Rb2Eu2SbAs [No. 99] | r²SCAN+rVV10 shifted to the HSE06 gap | calculated onset above band gap 0.08 eV | onset of direct absorption at 10 per μm 1.62 eV | direct absorption at 589 nm 9.9 per μm | efficiency of an ideal solar cell 0.5 μm thick by direct absorption 29.9 %
Sr2BeZrS5 [No. 36] | r²SCAN shifted to the HSE06 gap | calculated onset above band gap 0.45 eV | onset of direct absorption at 10 per μm 3.24 eV | direct absorption at 589 nm 0.40 per μm | efficiency of an ideal solar cell 0.5 μm thick by direct absorption 13.1 %
Pb2NiPdO6 [No. 146] | r²SCAN+U shifted to the HSE06 gap | calculated onset above band gap 0.05 eV | onset of direct absorption at 10 per μm 1.32 eV | direct absorption at 589 nm 18 per μm | efficiency of an ideal solar cell 0.5 μm thick by direct absorption 31.0 %
Ra3In2O5Br2 [No. 139] | r²SCAN shifted to the HSE06 gap | calculated onset above band gap 0.65 eV | onset of direct absorption at 10 per μm 4.45 eV | direct absorption at 589 nm 0.00 per μm | efficiency of an ideal solar cell 0.5 μm thick by direct absorption 3.2 %
SrSnOTe [No. 62] | r²SCAN+rVV10 shifted to the HSE06 gap | calculated onset above band gap 0.35 eV | onset of direct absorption at 10 per μm 2.27 eV | direct absorption at 589 nm 4.3 per μm | efficiency of an ideal solar cell 0.5 μm thick by direct absorption 20.7 %
HgZnSe2 [R3m] | r²SCAN+rVV10 shifted to the HSE06 gap | calculated onset above band gap 0.03 eV | onset of direct absorption at 10 per μm 2.34 eV | direct absorption at 589 nm 8.4 per μm | efficiency of an ideal solar cell 0.5 μm thick by direct absorption 24.0 %
Na2AcScTe4 [No. 10] | r²SCAN shifted to the HSE06 gap + SOC | calculated onset above band gap 0.59 eV | onset of direct absorption at 10 per μm 2.37 eV | direct absorption at 589 nm 0.80 per μm | efficiency of an ideal solar cell 0.5 μm thick by direct absorption 17.2 %
LaGaI4 [C2/m] | r²SCAN+rVV10 shifted to the HSE06 gap | calculated onset above band gap 0.72 eV | onset of direct absorption at 10 per μm 3.31 eV | direct absorption at 589 nm 0.00 per μm | efficiency of an ideal solar cell 0.5 μm thick by direct absorption 5.7 %
BaBiBS4 [P21/m] | r²SCAN shifted to the HSE06 gap + SOC | calculated onset above band gap 0.09 eV | onset of direct absorption at 10 per μm 2.46 eV | direct absorption at 589 nm 0.00 per μm | efficiency of an ideal solar cell 0.5 μm thick by direct absorption 16.6 %
KCuZrSe3 [No. 63] | r²SCAN shifted to the HSE06 gap | calculated onset above band gap 0.05 eV | onset of direct absorption at 10 per μm 2.14 eV | direct absorption at 589 nm 8.5 per μm | efficiency of an ideal solar cell 0.5 μm thick by direct absorption 29.6 %
BiVSbO6 [No. 15] | r²SCAN+U shifted to the HSE06 gap | calculated onset above band gap 0.34 eV | onset of direct absorption at 10 per μm 3.69 eV | direct absorption at 589 nm 0.00 per μm | efficiency of an ideal solar cell 0.5 μm thick by direct absorption 9.9 %
C7H10CoN2O11 [P-1] | r²SCAN+U+rVV10 shifted to the HSE06 gap | calculated onset above band gap 0.01 eV | onset of direct absorption at 10 per μm 2.54 eV | direct absorption at 589 nm 0.00 per μm | efficiency of an ideal solar cell 0.5 μm thick by direct absorption 12.8 %
HgGaAlTe4 [No. 82] | r²SCAN+rVV10 shifted to the HSE06 gap | calculated onset above band gap 0.06 eV | onset of direct absorption at 10 per μm 2.58 eV | direct absorption at 589 nm 2.2 per μm | efficiency of an ideal solar cell 0.5 μm thick by direct absorption 22.1 %
La4SeS5 [No. 71] | r²SCAN+rVV10 shifted to the HSE06 gap | calculated onset above band gap 0.81 eV | onset of direct absorption at 10 per μm 3.66 eV | direct absorption at 589 nm 0.17 per μm | efficiency of an ideal solar cell 0.5 μm thick by direct absorption 10.1 %
CdZnSe2 [No. 160] | r²SCAN+rVV10 shifted to the HSE06 gap | calculated onset above band gap 0.06 eV | onset of direct absorption at 10 per μm 3.25 eV | direct absorption at 589 nm 3.6 per μm | efficiency of an ideal solar cell 0.5 μm thick by direct absorption 25.8 %
ZrSnS4 [No. 12] | r²SCAN+rVV10 shifted to the HSE06 gap | calculated onset above band gap 0.89 eV | onset of direct absorption at 10 per μm 2.27 eV | direct absorption at 589 nm 6.7 per μm | efficiency of an ideal solar cell 0.5 μm thick by direct absorption 11.9 %
HgAsP [R3m] | r²SCAN+rVV10 shifted to the HSE06 gap | calculated onset above band gap 0.70 eV | onset of direct absorption at 10 per μm 1.75 eV | direct absorption at 589 nm 38 per μm | efficiency of an ideal solar cell 0.5 μm thick by direct absorption 13.7 %
Rb2NaInSb2 [No. 72] | r²SCAN+rVV10 shifted to the HSE06 gap | calculated onset above band gap 0.38 eV | onset of direct absorption at 10 per μm 2.03 eV | direct absorption at 589 nm 12 per μm | efficiency of an ideal solar cell 0.5 μm thick by direct absorption 22.2 %
NbS2Br2 [No. 12] | r²SCAN+rVV10 shifted to the HSE06 gap | calculated onset above band gap 0.50 eV | onset of direct absorption at 10 per μm 3.59 eV | direct absorption at 589 nm 0.00 per μm | efficiency of an ideal solar cell 0.5 μm thick by direct absorption 7.7 %
Rb3CeDy3Se8 [No. 166] | r²SCAN+rVV10 shifted to the HSE06 gap (remark: 4f levels left out) | calculated onset above band gap 0.41 eV | onset of direct absorption at 10 per μm 2.58 eV | direct absorption at 589 nm 0.15 per μm | efficiency of an ideal solar cell 0.5 μm thick by direct absorption 14.4 %
Na3Sc2InSe6 [No. 12] | r²SCAN shifted to the HSE06 gap | calculated onset above band gap 0.37 eV | onset of direct absorption at 10 per μm 2.61 eV | direct absorption at 589 nm 0.00 per μm | efficiency of an ideal solar cell 0.5 μm thick by direct absorption 11.9 %
C12H10Br3N2Sb [No. 2] | r²SCAN+rVV10 shifted to the HSE06 gap | calculated onset above band gap 0.09 eV | onset of direct absorption at 10 per μm 3.25 eV | direct absorption at 589 nm 0.00 per μm | efficiency of an ideal solar cell 0.5 μm thick by direct absorption 9.8 %
LTON [No. 1] | r²SCAN shifted to the HSE06 gap | calculated onset above band gap 0.56 eV | onset of direct absorption at 10 per μm 2.81 eV | direct absorption at 589 nm 2.9 per μm | efficiency of an ideal solar cell 0.5 μm thick by direct absorption 15.1 %
Fr2PtPo2 [No. 71] | r²SCAN shifted to the HSE06 gap + SOC | calculated onset above band gap 0.41 eV | onset of direct absorption at 10 per μm 1.70 eV | direct absorption at 589 nm 19 per μm | efficiency of an ideal solar cell 0.5 μm thick by direct absorption 20.7 %
LaCuS2 [No. 14] | r²SCAN shifted to the HSE06 gap | calculated onset above band gap 0.08 eV | onset of direct absorption at 10 per μm 2.80 eV | direct absorption at 589 nm 0.00 per μm | efficiency of an ideal solar cell 0.5 μm thick by direct absorption 16.3 %
Tl2GaCrCl6 [No. 2] | r²SCAN+U+rVV10 shifted to the HSE06 gap | calculated onset above band gap 0.03 eV | onset of direct absorption at 10 per μm 2.06 eV | direct absorption at 589 nm 13 per μm | efficiency of an ideal solar cell 0.5 μm thick by direct absorption 23.0 %
Ca3MgTe4 [No. 123] | r²SCAN shifted to the HSE06 gap + SOC | calculated onset above band gap 0.66 eV | onset of direct absorption at 10 per μm 3.42 eV | direct absorption at 589 nm 0.027 per μm | efficiency of an ideal solar cell 0.5 μm thick by direct absorption 9.8 %
CsGdTeSe [No. 186] | r²SCAN+rVV10 shifted to the HSE06 gap | calculated onset above band gap 0.44 eV | onset of direct absorption at 10 per μm 2.82 eV | direct absorption at 589 nm 0.12 per μm | efficiency of an ideal solar cell 0.5 μm thick by direct absorption 12.5 %
Y5ScN6 [No. 12] | r²SCAN shifted to the HSE06 gap | calculated onset above band gap 0.51 eV | onset of direct absorption at 10 per μm 1.72 eV | direct absorption at 589 nm 18 per μm | efficiency of an ideal solar cell 0.5 μm thick by direct absorption 18.2 %
Cs2Hg2GeBr4 [No. 139] | r²SCAN+rVV10 shifted to the HSE06 gap | calculated onset above band gap 0.37 eV | onset of direct absorption at 10 per μm 0.61 eV | efficiency of an ideal solar cell 0.5 μm thick by direct absorption 2.3 %
YAgS2 [No. 113] | r²SCAN shifted to the HSE06 gap | calculated onset above band gap 0.58 eV | onset of direct absorption at 10 per μm 3.31 eV | direct absorption at 589 nm 0.00 per μm | efficiency of an ideal solar cell 0.5 μm thick by direct absorption 5.2 %
Bi2OSe2 [Cmc21] | r²SCAN shifted to the HSE06 gap + SOC | calculated onset above band gap 0.39 eV | onset of direct absorption at 10 per μm 1.71 eV | direct absorption at 589 nm 32 per μm | efficiency of an ideal solar cell 0.5 μm thick by direct absorption 19.8 %